Calculated properties

- Sr2Au4InAl3 in P-4m2: DFT (r2SCAN) energy above hull 21 meV/atom, cohesive energy 3.72 eV/atom, states at Fermi level 0.43 per eV per atom, unenhanced Sommerfeld coefficient 10.1 mJ/(mol K²), density 8.71 g/cm³, formation energy with spin-orbit coupling -0.694 eV/atom
- ScCoAl in Amm2: DFT (r2SCAN) energy above hull 37 meV/atom, cohesive energy 4.56 eV/atom, states at Fermi level 0.58 per eV per atom, unenhanced Sommerfeld coefficient 4.11 mJ/(mol K²), density 4.66 g/cm³
- ScZrAu2 in Pm: DFT (r2SCAN) energy above hull 12 meV/atom, cohesive energy 4.86 eV/atom, states at Fermi level 0.64 per eV per atom, unenhanced Sommerfeld coefficient 6.00 mJ/(mol K²), density 10.9 g/cm³, formation energy with spin-orbit coupling -0.768 eV/atom
- Ti2IrGa3 in P63/mmc: DFT (r2SCAN) energy above hull 19 meV/atom, cohesive energy 4.82 eV/atom, states at Fermi level 0.45 per eV per atom, unenhanced Sommerfeld coefficient 6.42 mJ/(mol K²), density 8.91 g/cm³, formation energy with spin-orbit coupling -0.652 eV/atom